Cd3Al2Ge3O12 garnet, gap: HSE06, wavelength: 589, thickness: 500 by DFT-r2SCAN => calculated Kane energy of the transition across the least direct gap 0.00 eV